crystal	symmetry	case	functional	remark	result
orthorhombic Cd₃ZnO₄	Pmn2₁	-	DFT-r2SCAN	-	average on-site force constant of Cd 146 N/m; average on-site force constant of Zn 168 N/m; average on-site force constant of O 164 N/m
La6FeTe2	P-62m	-	r²SCAN+rVV10	-	density 6.86 g/cm^3
orthorhombic RhAsS	Pca2₁	-	r²SCAN+SOC	The undoped crystal's own electrons and holes change the coefficient by 10 μV/K or more up to 10¹⁸ per cm³ at 900 K, and the second set's often at heavier doping and lower temperature too. Those values hang on the gap, and on giving electrons and holes the same relaxation time. r2SCAN usually makes a gap too narrow. HSE06 gives these bands a gap of 1.83 eV	σ/τ (undoped, 900 K) 0.0056 ×10¹⁸ per Ω m s
orthorhombic Y₂Au₄Ga₅	Fmmm	-	DFT-r2SCAN	-	Im ε_inter at ħω = 3 eV 13; Im ε_inter at ħω = 5 eV 5.8
rock-salt SnSe	Fm-3m	+2.4% uniaxial strain along [110]	DFT-PBEsol	-	elastic strain energy 2.778 meV atom⁻¹; uniaxial stress σ (positive in tension) 1.423 GPa
tetragonal ZrTi₂V	P4/mmm	-	DFT-r2SCAN	-	volume-specific absorption cross-section σ_abs/V of a small sphere in H₂O (400–700 nm) 13 μm²/μm³; volume-specific absorption cross-section σ_abs/V of a small sphere in H₂O (700–1350 nm) 5.7 μm²/μm³
tetragonal TaNb₉	P4/mmm	-	DFT-r2SCAN	-	mean Ta Bader volume 19.0 Å³; mean Nb Bader volume 17.9 Å³
rhombohedral Li₃PtSc₃O₈	R-3m	-	DFT-r2SCAN	-	ab-plane effective electron mass 0.78 m₀; electron effective mass along [001] 1.3 m₀
tetragonal Mg₄InSn₅	P4/mmm	-	DFT-r2SCAN	-	mean Mg Bader volume 8.0 Å³; mean In Bader volume 26.3 Å³; mean Sn Bader volume 37.0 Å³
orthorhombic BaZr₂Se₄	Cmcm	-	r²SCAN+rVV10	-	reflectance dip wavelength 600 nm; R_min at the reflectivity dip 26 %
rhombohedral thallium niobate (TlNbO₃)	R-3	-	DFT-HSE06	-	theoretical direct band gap 3.77 eV; theoretical Eg^SOC 2.96 eV; theoretical direct gap Eg,dir with spin-orbit coupling included 3.50 eV
MgNb3Ru4	I4/mmm	-	DFT-r2SCAN	-	elastic tensor component C11 363 GPa; elastic tensor component C12 166 GPa; elastic tensor component C13 153 GPa; elastic tensor component C33 379 GPa; elastic tensor component C44 97.0 GPa; elastic tensor component C66 93.4 GPa